We ran DFT (r2SCAN) on indium aluminum phosphide (InAlP$_2$) in I$\bar{4}$2d, #122 and found that its specific heat (300 K) is 0.424 J g⁻¹ K⁻¹.
When MgNi2O4 in I41/a is calculated with r2SCAN+U, the specific heat (300 K) is 0.624 J g⁻¹ K⁻¹.
When Be2SnGeAs4 in I-4 is calculated with DFT (r2SCAN), the specific heat (300 K) is 0.341 J g⁻¹ K⁻¹.